Computed values

| crystal | symmetry | system | theory | result |
|---|---|---|---|---|
| CuRbCs4O2Te | P4/mmm, no. 123 | on the lattice of Cs4RbCuO2Se | r²SCAN | minimum optical phonon frequency ω_min at the Γ point (imaginary modes negative) 28.73 cm^-1 |
| TiRhF6 | P-1, no. 2 | - | r2SCAN+U | hole effective mass mh* at 29° from the b* axis 4.8 m_e; mh* (11° from c) 11 m_e |